r²SCAN predicts that W2O3(PO4)2 (Pnma, #62) (calculated at 600 K) has a median free path ℓ of the phonons that carry heat of 5.7 nm, a median speed of heat-carrying phonons of 2.1 km/s and a median lifetime of heat-carrying phonons of 3.1 ps. r²SCAN+rVV10 gives Cs2Y2PaSe6 (C2/m, #12) (calculated at 300 K) a median free path ℓ of the phonons that carry heat of 15 nm, a median speed of heat-carrying phonons of 1.6 km/s and a median lifetime of heat-carrying phonons of 10 ps. r²SCAN gives Ca4Bi2O9 (P-3c1, #165) (calculated at 600 K) a median free path ℓ of the phonons that carry heat of 29 nm, a median speed of heat-carrying phonons of 2.8 km/s and a median lifetime of heat-carrying phonons of 11 ps. r²SCAN+U gives FeIn2PuO8 (Cmmm, #65) (calculated at 300 K) a median free path ℓ of the phonons that carry heat of 33 nm, a median speed of heat-carrying phonons of 2.9 km/s and a median lifetime of heat-carrying phonons of 10 ps. r²SCAN predicts that FeGa2S4 (I-42m) (at 600 K) has a median free path ℓ of the phonons that carry heat of 69 nm, a median speed of heat-carrying phonons of 2.7 km/s and a median lifetime of heat-carrying phonons of 22 ps. r²SCAN+U predicts that FeAlO(PO4) (P21/c, #14) (calculated at 600 K) has a median free path ℓ of the phonons that carry heat of 27 nm, a median speed of heat-carrying phonons of 3.2 km/s and a median lifetime of heat-carrying phonons of 6.6 ps. r²SCAN gives silicon (Si) (C2/m, #12) (calculated at 300 K) a median free path ℓ of the phonons that carry heat of 330 nm, a median speed of heat-carrying phonons of 4.3 km/s and a median lifetime of heat-carrying phonons of 67 ps. r²SCAN gives CdAl4O7 (C2/c, #15) (calculated at 300 K) a median free path ℓ of the phonons that carry heat of 49 nm, a median speed of heat-carrying phonons of 3.2 km/s and a median lifetime of heat-carrying phonons of 14 ps.